Simulation summary

Crystal & Symmetry & Functional & Result \\
\hline
Zr$_3$AuC$_2$ & No. 194 & r²SCAN & mean Bader basin volume V$_{Bader}$ of Zr 12.7 Å^3; mean Bader basin volume V$_{Bader}$ of Au 26.5 Å^3; mean Bader basin volume V$_{Bader}$ of C 14.8 Å^3 \\
Na$_2$AcPuTe$_4$ & No. 10 & r²SCAN+rVV10 & mean Bader basin volume V$_{Bader}$ of Na 10.4 Å^3; mean Bader basin volume V$_{Bader}$ of Ac 26.9 Å^3; mean Bader basin volume V$_{Bader}$ of Pu 23.8 Å^3; mean Bader basin volume V$_{Bader}$ of Te 51.0 Å^3 \\
Ag$_2$MgInTe$_4$ & No. 82 & r²SCAN+rVV10 & mean Bader basin volume V$_{Bader}$ of Ag 25.0 Å^3; mean Bader basin volume V$_{Bader}$ of Mg 7.7 Å^3; mean Bader basin volume V$_{Bader}$ of In 24.6 Å^3; mean Bader basin volume V$_{Bader}$ of Te 44.8 Å^3 \\
RbSc(SO4)2 & P-3m1 & r²SCAN & mean Bader basin volume V$_{Bader}$ of Rb 26.6 Å^3; mean Bader basin volume V$_{Bader}$ of Sc 8.3 Å^3; mean Bader basin volume V$_{Bader}$ of S 3.5 Å^3; mean Bader basin volume V$_{Bader}$ of O 16.9 Å^3 \\
Sr$_7$Pt$_3$ & No. 62 & r²SCAN & mean Bader basin volume V$_{Bader}$ of Sr 26.7 Å^3; mean Bader basin volume V$_{Bader}$ of Pt 53.9 Å^3 \\
Ca$_3$Au$_2$Ge$_3$ & No. 63 & r²SCAN & mean Bader basin volume V$_{Bader}$ of Ca 14.1 Å^3; mean Bader basin volume V$_{Bader}$ of Au 28.3 Å^3; mean Bader basin volume V$_{Bader}$ of Ge 26.0 Å^3 \\
Y$_6$NiGe$_2$ & No. 189 & r²SCAN & mean Bader basin volume V$_{Bader}$ of Y 19.8 Å^3; mean Bader basin volume V$_{Bader}$ of Ni 34.2 Å^3; mean Bader basin volume V$_{Bader}$ of Ge 36.9 Å^3 \\
Mg$_3$WO$_6$ & No. 205 & r²SCAN & mean Bader basin volume V$_{Bader}$ of Mg 5.0 Å^3; mean Bader basin volume V$_{Bader}$ of W 8.7 Å^3; mean Bader basin volume V$_{Bader}$ of O 15.4 Å^3 \\
Y6RuZn5 & Cmmm & r²SCAN & mean Bader basin volume V$_{Bader}$ of Y 17.0 Å^3; mean Bader basin volume V$_{Bader}$ of Ru 31.3 Å^3; mean Bader basin volume V$_{Bader}$ of Zn 26.2 Å^3 \\
Ti3TaC4 & Pm-3m & r²SCAN & mean Bader basin volume V$_{Bader}$ of Ti 7.8 Å^3; mean Bader basin volume V$_{Bader}$ of Ta 10.4 Å^3; mean Bader basin volume V$_{Bader}$ of C 12.3 Å^3 \\
Sc$_3$Ni$_8$Ag & No. 160 & r²SCAN & mean Bader basin volume V$_{Bader}$ of Sc 10.4 Å^3; mean Bader basin volume V$_{Bader}$ of Ni 13.7 Å^3; mean Bader basin volume V$_{Bader}$ of Ag 17.3 Å^3 \\
Mn$_3$FeIr$_{12}$ & No. 123 & r²SCAN & mean Bader basin volume V$_{Bader}$ of Mn 8.9 Å^3; mean Bader basin volume V$_{Bader}$ of Fe 9.0 Å^3; mean Bader basin volume V$_{Bader}$ of Ir 15.5 Å^3 \\
RbFeCrTe$_3$ & No. 11 & r²SCAN+rVV10 & mean Bader basin volume V$_{Bader}$ of Rb 28.9 Å^3; mean Bader basin volume V$_{Bader}$ of Fe 14.5 Å^3; mean Bader basin volume V$_{Bader}$ of Cr 12.3 Å^3; mean Bader basin volume V$_{Bader}$ of Te 40.6 Å^3 \\
La$_2$Ag$_4$InAl$_3$ & No. 115 & r²SCAN & mean Bader basin volume V$_{Bader}$ of La 23.8 Å^3; mean Bader basin volume V$_{Bader}$ of Ag 26.6 Å^3; mean Bader basin volume V$_{Bader}$ of In 23.1 Å^3; mean Bader basin volume V$_{Bader}$ of Al 14.6 Å^3 \\
Ag7Au2In2 & C2/m & r²SCAN & mean Bader basin volume V$_{Bader}$ of Ag 18.2 Å^3; mean Bader basin volume V$_{Bader}$ of Au 21.6 Å^3; mean Bader basin volume V$_{Bader}$ of In 18.9 Å^3 \\
CaMnCoSi$_2$ & No. 119 & r²SCAN & mean Bader basin volume V$_{Bader}$ of Ca 12.6 Å^3; mean Bader basin volume V$_{Bader}$ of Mn 13.2 Å^3; mean Bader basin volume V$_{Bader}$ of Co 15.0 Å^3; mean Bader basin volume V$_{Bader}$ of Si 19.1 Å^3 \\
VCrNiIr & No. 47 & r²SCAN & mean Bader basin volume V$_{Bader}$ of V 9.4 Å^3; mean Bader basin volume V$_{Bader}$ of Cr 10.2 Å^3; mean Bader basin volume V$_{Bader}$ of Ni 12.0 Å^3; mean Bader basin volume V$_{Bader}$ of Ir 18.8 Å^3 \\
Ta$_{12}$V & No. 166 & r²SCAN & mean Bader basin volume V$_{Bader}$ of Ta 18.6 Å^3; mean Bader basin volume V$_{Bader}$ of V 12.9 Å^3 \\
RuRhPt$_6$ & No. 123 & r²SCAN & mean Bader basin volume V$_{Bader}$ of Ru 13.1 Å^3; mean Bader basin volume V$_{Bader}$ of Rh 13.6 Å^3; mean Bader basin volume V$_{Bader}$ of Pt 15.5 Å^3 \\
CsAuF4 & Immm & r²SCAN & mean Bader basin volume V$_{Bader}$ of Cs 33.6 Å^3; mean Bader basin volume V$_{Bader}$ of Au 18.6 Å^3; mean Bader basin volume V$_{Bader}$ of F 15.1 Å^3 \\
Ta$_2$SiC & No. 194 & r²SCAN & mean Bader basin volume V$_{Bader}$ of Ta 12.8 Å^3; mean Bader basin volume V$_{Bader}$ of Si 18.0 Å^3; mean Bader basin volume V$_{Bader}$ of C 11.3 Å^3 \\
KLuAgTe$_3$ & No. 11 & r²SCAN+rVV10 & mean Bader basin volume V$_{Bader}$ of K 22.1 Å^3; mean Bader basin volume V$_{Bader}$ of Ag 21.2 Å^3; mean Bader basin volume V$_{Bader}$ of Lu 15.5 Å^3; mean Bader basin volume V$_{Bader}$ of Te 44.4 Å^3 \\
Sr$_2$Zn$_2$O$_2$TeSe & No. 156 & r²SCAN & mean Bader basin volume V$_{Bader}$ of Sr 18.9 Å^3; mean Bader basin volume V$_{Bader}$ of Zn 14.4 Å^3; mean Bader basin volume V$_{Bader}$ of O 18.5 Å^3; mean Bader basin volume V$_{Bader}$ of Te 39.4 Å^3; mean Bader basin volume V$_{Bader}$ of Se 33.4 Å^3 \\
K2CuH2F8 & P21/c & r²SCAN & mean Bader basin volume V$_{Bader}$ of K 18.9 Å^3; mean Bader basin volume V$_{Bader}$ of Cu 6.3 Å^3; mean Bader basin volume V$_{Bader}$ of H 1.0 Å^3; mean Bader basin volume V$_{Bader}$ of F 15.7 Å^3 \\
La$_2$In$_3$ & No. 43 & r²SCAN & mean Bader basin volume V$_{Bader}$ of La 26.6 Å^3; mean Bader basin volume V$_{Bader}$ of In 32.1 Å^3 \\
TlSrMoF6 & P-31c & r²SCAN+U & mean Bader basin volume V$_{Bader}$ of Tl 32.1 Å^3; mean Bader basin volume V$_{Bader}$ of Sr 18.2 Å^3; mean Bader basin volume V$_{Bader}$ of Mo 13.3 Å^3; mean Bader basin volume V$_{Bader}$ of F 17.7 Å^3 \\
Li$_2$PbPaBr$_8$ & No. 2 & r²SCAN+rVV10 & mean Bader basin volume V$_{Bader}$ of Li 4.0 Å^3; mean Bader basin volume V$_{Bader}$ of Pb 25.4 Å^3; mean Bader basin volume V$_{Bader}$ of Pa 20.8 Å^3; mean Bader basin volume V$_{Bader}$ of Br 40.9 Å^3 \\
VTe & No. 129 & r²SCAN+rVV10 & mean Bader basin volume V$_{Bader}$ of V 13.6 Å^3; mean Bader basin volume V$_{Bader}$ of Te 37.3 Å^3 \\
ordered Ga$_{0.2}$Al$_{0.8}$ & No. 166 & r²SCAN & mean Bader basin volume V$_{Bader}$ of Ga 18.3 Å^3; mean Bader basin volume V$_{Bader}$ of Al 15.6 Å^3 \\
SrCrIrP$_2$ & No. 119 & r²SCAN & mean Bader basin volume V$_{Bader}$ of Sr 18.6 Å^3; mean Bader basin volume V$_{Bader}$ of Cr 10.9 Å^3; mean Bader basin volume V$_{Bader}$ of Ir 20.8 Å^3; mean Bader basin volume V$_{Bader}$ of P 21.3 Å^3 \\
MgTeO3 & Pnma & r²SCAN & mean Bader basin volume V$_{Bader}$ of Mg 4.9 Å^3; mean Bader basin volume V$_{Bader}$ of Te 18.1 Å^3; mean Bader basin volume V$_{Bader}$ of O 15.1 Å^3 \\
La$_8$IrPt$_2$C & No. 10 & r²SCAN & mean Bader basin volume V$_{Bader}$ of La 31.5 Å^3; mean Bader basin volume V$_{Bader}$ of Ir 40.4 Å^3; mean Bader basin volume V$_{Bader}$ of Pt 38.4 Å^3; mean Bader basin volume V$_{Bader}$ of C 20.2 Å^3 \\